Simulation summary

formula; symmetry; method; result
LaMg₂Ni₃; P6/mmm, hexagonal; r²SCAN; ρλ product along the least favorable axis 21.0 ×10⁻¹⁶ Ω m²
Y₂Ni₄AlGe₃; P4̄m2, tetragonal; r²SCAN; ρλ product along the least favorable axis 20.6 ×10⁻¹⁶ Ω m²
Mg2Tl; P-62m; r²SCAN; ρλ product along the least favorable axis 21.9 ×10⁻¹⁶ Ω m²
ScCoAs; P6̄2m, hexagonal; r²SCAN; ρλ product along the least favorable axis 73.9 ×10⁻¹⁶ Ω m²
ScV₆Sn₆; P6/mmm, hexagonal; r²SCAN; ρλ product along the least favorable axis 45.8 ×10⁻¹⁶ Ω m²
In₁₁Se₁₆; P4̄m2, tetragonal; r2SCAN+rVV10; ρλ product along the least favorable axis 80.0 ×10⁻¹⁶ Ω m²
PdAu6Al; Amm2; r²SCAN; ρλ product along the least favorable axis 14.3 ×10⁻¹⁶ Ω m²
Zr₂NiAl₃; R3̄m, rhombohedral; r²SCAN; ρλ product along the least favorable axis 54.8 ×10⁻¹⁶ Ω m²
LaFe2GeN; Cmcm; r²SCAN; ρλ product along the least favorable axis 786 ×10⁻¹⁶ Ω m²
CaNi₆Sb₄; P6̄m2, hexagonal; r²SCAN; ρλ product along the least favorable axis 18.8 ×10⁻¹⁶ Ω m²
La₂IrCuSn₄; Amm2, orthorhombic; r²SCAN; ρλ product along the least favorable axis 52.4 ×10⁻¹⁶ Ω m²
triiron aluminide (Fe₃Al); I4/mmm, tetragonal; r²SCAN; "ρλ product along the least favorable axis 9.98 ×10⁻¹⁶ Ω m²; degree of spin polarization of the current 72 %"